Calculated properties

Cs2AlGaC4O12 [P-1] (-1% uniaxial strain along [100]) was studied in RS-DDH, where its E_onset (α = 10 μm⁻¹) equals 8.924 eV, its reflectance (589 nm) equals 4.689 %, its real refractive index (589 nm) equals 1.553, its absorption index k at 589 nm equals 0.000, its real refractive index (193 nm) equals 1.657 and its absorption index k at 193 nm equals 0.000.
Within DD-r²SCANH, C3H3BrO2 [#36] (pressurized to 4 GPa) is found to have an E_onset (α = 10 μm⁻¹) of 5.153 eV, a reflectance (589 nm) of 9.250 %, a real refractive index (589 nm) of 1.874, an absorption index k at 589 nm of 0.000, a real refractive index (193 nm) of 1.394 and an absorption index k at 193 nm of 0.525.
4H-SnS2 (uniaxial ε_[11-20] = +2%, ε⊥ = 0) was studied in DD-r²SCANH, where its E_onset (α = 10 μm⁻¹) equals 3.434 eV, its reflectance (589 nm) equals 20.82 %, its real refractive index (589 nm) equals 2.678, its absorption index k at 589 nm equals 0.000, its real refractive index (193 nm) equals 3.251 and its absorption index k at 193 nm equals 1.639. In experiments on unstrained SnS2 (P-3m1), the refractive index is 2.85 (in the basal plane).
AgSr2O2I [#166] (fixed Sr2AgO2Br cell) was studied in HSE06, where its E_onset (α = 10 μm⁻¹) equals 4.374 eV, its reflectance (589 nm) equals 11.51 %, its real refractive index (589 nm) equals 2.027, its absorption index k at 589 nm equals 0.000, its real refractive index (193 nm) equals 1.822 and its absorption index k at 193 nm equals 0.491.